DFT results

VAu2N (space group Imm2) by r²SCAN → magnetic moment 0.00 μB per formula unit
V2CN (space group R-3m) by r2SCAN+rVV10 → magnetic moment 0.00 μB per formula unit
VW8In (space group I4/mmm) by r²SCAN → magnetic moment 0.00 μB per formula unit
Fe5Ge2 (space group C2/m) by r2SCAN+rVV10 → magnetic moment 12.99 μB per formula unit
Y4ScSe4 (space group I4/m) by r²SCAN → magnetic moment 0.00 μB per formula unit
NaBa3SbO6 (space group R-3c) by r2SCAN+rVV10 → magnetic moment 0.00 μB per formula unit
BaZn(O2)2 (space group I-42d) by r²SCAN → magnetic moment 0.00 μB per formula unit
Gd2Pt2In (space group Pbam) by PBE+U (remark: another spin order may be lower) → magnetic moment 14.38 μB per formula unit
Co4NiAg3 (space group R-3m) by r²SCAN (remark: another spin order may be lower) → magnetic moment 7.74 μB per formula unit
Sr4Sn3VO12 (space group P2_1) by r2SCAN+U (remark: the magnetic order is undecided) → magnetic moment 1.0 μB per formula unit
FeCrO3 (space group R-3) by r2SCAN+U → magnetic moment 2.0 μB per formula unit
Gd3Ga5O12 (space group Ia-3d) by BEEF-vdW → magnetic moment 0.00 μB per formula unit
MnPdO4 (space group P2/m) by r²SCAN → magnetic moment 0.00 μB per formula unit
YCrBr6 (space group C2) by r2SCAN+U+rVV10 → magnetic moment 3.00 μB per formula unit
Er2PdAl3 (space group P6_3/mmc) by r²SCAN (remark: 4f moments left out) → magnetic moment 0.00 μB per formula unit
β-USi2 (space group P6/mmm) by PBEsol+SOC (remark: other calculations of this phase find no net moment) → magnetic moment 1.03 μB per formula unit
GeTeCl2 (space group Pnna) by r2SCAN+rVV10 → magnetic moment 0.00 μB per formula unit
UNiSb2 (space group P4/nmm) by HISS (remark: not the ground state) → magnetic moment 1.82 μB per formula unit
Ti6Nb3Au (space group P21/m) by r²SCAN → magnetic moment 0.00 μB per formula unit
Rh3Si2Te4 (space group P2_1/c) by r2SCAN+rVV10 → magnetic moment 0.00 μB per formula unit
LaRuPO (space group P4/nmm) by PBE → magnetic moment 0.00 μB per formula unit
Cu2Mg2O3 (space group Pmm2) by r²SCAN → magnetic moment 0.00 μB per formula unit
MgZn8P2Se6 (space group Imm2) by r2SCAN+rVV10 → magnetic moment 0.00 μB per formula unit
Ba3PdGe2 (space group Cmcm) by r²SCAN → magnetic moment 0.00 μB per formula unit
Nb5Co4Ge (space group P2/c) by r²SCAN (remark: the magnetic order is undecided) → magnetic moment 0.32 μB per formula unit
BiSnTe3 (space group R3m) by r2SCAN+rVV10 → magnetic moment 0.00 μB per formula unit
W3VS2Se4Te2 (space group P3m1) by LDA (remark: doubtful: the smearing may have much effect on the result) → magnetic moment 0.02 μB per formula unit
FeNiZnPb (space group P4mm) by PBEsol (remark: another spin order may be lower) → magnetic moment 2.61 μB per formula unit
Y3Fe4B4C3 (space group I4/mmm) by r²SCAN → magnetic moment 0.00 μB per formula unit
CaCuN (space group P4_2/mmc) by r2SCANh → magnetic moment 0.00 μB per formula unit
Cs4IrSO3 (space group Cm) by HSEsol (remark: another spin order may be lower) → magnetic moment 1.00 μB per formula unit
LiCu2 (space group Fd-3m) by r2SCAN+rVV10 → magnetic moment 0.00 μB per formula unit